[r²SCAN+rVV10 shifted to the HSE06 gap] RaSr2Te3 [P-3m1]: refractive index in the long-wavelength limit = 2.32, optical dielectric constant = 5.37, refractive index at 589 nm = 2.49, birefringence Δn at long wavelengths = 0.012, birefringence value (Δn) at λ = 589 nm = 0.021, direct absorption edge (α = 1 μm⁻¹) = 3.01 eV
[r²SCAN shifted to the HSE06 gap] Ba3 O8 Ta2 [R-3m]: refractive index in the long-wavelength limit = 1.88, optical dielectric constant = 3.53, refractive index at 589 nm = 1.91, birefringence Δn at long wavelengths = 0.020, birefringence value (Δn) at λ = 589 nm = 0.021, constringence = 44
[r²SCAN shifted to the HSE06 gap] Ba4 F1 K1 O14 Ti5 [P4/mmm]: refractive index in the long-wavelength limit = 2.26, optical dielectric constant = 5.11, refractive index at 589 nm = 2.36, birefringence Δn at long wavelengths = 0.115, birefringence value (Δn) at λ = 589 nm = 0.142, constringence = 16
[r²SCAN shifted to the HSE06 gap] Bi2 O9 Pb1 Ta2 [Cmcm]: refractive index in the long-wavelength limit = 2.32, optical dielectric constant = 5.37, refractive index at 589 nm = 2.39, birefringence Δn at long wavelengths = 0.068, birefringence value (Δn) at λ = 589 nm = 0.076, constringence = 24
[r²SCAN shifted to the HSE06 gap] Li3 Se6 Tb1 Y2 [C2/m]: refractive index in the long-wavelength limit = 2.46, optical dielectric constant = 6.04, refractive index at 589 nm = 2.63, birefringence Δn at long wavelengths = 0.100, birefringence value (Δn) at λ = 589 nm = 0.136, direct absorption edge (α = 1 μm⁻¹) = 3.51 eV
[r²SCAN+rVV10 shifted to the HSE06 gap] C4H6CdClN2O4P [P-1]: refractive index in the long-wavelength limit = 1.76, optical dielectric constant = 3.09, refractive index at 589 nm = 1.79, birefringence Δn at long wavelengths = 0.233, birefringence value (Δn) at λ = 589 nm = 0.262, constringence = 28
[r²SCAN+rVV10 shifted to the HSE06 gap] Nd2 Te6 Tl3 Y1 [C2/m]: refractive index in the long-wavelength limit = 3.00, optical dielectric constant = 8.97, refractive index at 589 nm = 3.53, birefringence Δn at long wavelengths = 0.035, birefringence value (Δn) at λ = 589 nm = 0.030, direct absorption edge (α = 1 μm⁻¹) = 2.23 eV
[r²SCAN+rVV10 shifted to the HSE06 gap] Au1 Po2 Rb1 [P4/mbm]: refractive index in the long-wavelength limit = 3.44, optical dielectric constant = 11.9, refractive index at 589 nm = 3.36, birefringence Δn at long wavelengths = 1.248, birefringence value (Δn) at λ = 589 nm = 2.028, direct absorption edge (α = 1 μm⁻¹) = 1.45 eV
[r²SCAN+rVV10 shifted to the HSE06 gap] Be1 Br3 Tl1 [C2/m]: refractive index in the long-wavelength limit = 2.00, optical dielectric constant = 4.01, refractive index at 589 nm = 2.06, birefringence Δn at long wavelengths = 0.036, birefringence value (Δn) at λ = 589 nm = 0.039, constringence = 25
[r²SCAN+U shifted to the HSE06 gap] Cr1 Ga2 O6 V1 [R3]: refractive index in the long-wavelength limit = 2.08, optical dielectric constant = 4.31, refractive index at 589 nm = 2.13, birefringence Δn at long wavelengths = 0.020, birefringence value (Δn) at λ = 589 nm = 0.021, constringence = 24
[r²SCAN+rVV10 shifted to the HSE06 gap] C6H5BF2O2 [P2_1/c]: refractive index in the long-wavelength limit = 1.70, optical dielectric constant = 2.89, refractive index at 589 nm = 1.74, birefringence Δn at long wavelengths = 0.258, birefringence value (Δn) at λ = 589 nm = 0.288, constringence = 25
[r²SCAN shifted to the HSE06 gap] B9 Ca1 N1 [R-3m]: refractive index in the long-wavelength limit = 2.73, optical dielectric constant = 7.47, refractive index at 589 nm = 2.89, birefringence Δn at long wavelengths = 0.147, birefringence value (Δn) at λ = 589 nm = 0.255, direct absorption edge (α = 1 μm⁻¹) = 2.04 eV
[r²SCAN shifted to the HSE06 gap] Br1 Cs4 O12 [Im-3]: refractive index in the long-wavelength limit = 1.94, optical dielectric constant = 3.75, refractive index at 589 nm = 1.46, direct absorption edge (α = 1 μm⁻¹) = 1.31 eV, computed excess of the optical onset over the energy gap = 0.00 eV, direct absorption edge (α = 10 μm⁻¹) = 1.49 eV
[r²SCAN+U shifted to the HSE06 gap] Ba3 O5 V1 [I4/mcm]: refractive index in the long-wavelength limit = 1.94, optical dielectric constant = 3.77, refractive index at 589 nm = 1.98, birefringence Δn at long wavelengths = 0.005, birefringence value (Δn) at λ = 589 nm = 0.001, direct absorption edge (α = 1 μm⁻¹) = 3.43 eV
[r²SCAN+U shifted to the HSE06 gap] CuFe(PO4)2 [R3]: refractive index in the long-wavelength limit = 2.78, optical dielectric constant = 7.74, refractive index at 589 nm = 1.72, birefringence Δn at long wavelengths = 0.167, birefringence value (Δn) at λ = 589 nm = 0.102, direct absorption edge (α = 1 μm⁻¹) = 1.11 eV
[r²SCAN shifted to the HSE06 gap] Ba3CaBi2O9 [P-3m1]: refractive index in the long-wavelength limit = 2.16, optical dielectric constant = 4.67, refractive index at 589 nm = 2.38, birefringence Δn at long wavelengths = 0.022, birefringence value (Δn) at λ = 589 nm = 0.026, direct absorption edge (α = 1 μm⁻¹) = 1.88 eV